Simulation summary

Formula & Space group & Theory & Result \\
\hline
Cu1 Nb8 & I4/mmm, No. 139 & hybrid DFT (HSE06) & calculated band gap 0.00 eV \\
Al1 F4 Li1 & P21/c, No. 14 & DFT (r2SCAN) & energy above hull 10 meV/atom; cohesive energy 5.09 eV/atom; density 3.15 g/cm³ \\
Ca1 Ge1 N1 Ni2 & Cmcm, No. 63 & DFT (r2SCAN) & resistivity times mean free path along worst axis 22.1 ×10⁻¹⁶ Ω m²; spin polarisation of current 39 % \\
O7 P2 Pb1 & P21, No. 4 & r2SCAN shifted to the HSE06 gap & refractive index at 589 nm (at 3° from c) 1.72; refractive index at 589 nm (along b) 1.78; refractive index at 589 nm (nearly perpendicular to the bc plane) 1.80 \\